GGA-PBEsol predicts that YVAl6 (I4mm, no. 107) has a conventional cell volume (16 atoms) of 268.3 Å³ and a volume per atom of 16.77 Å³.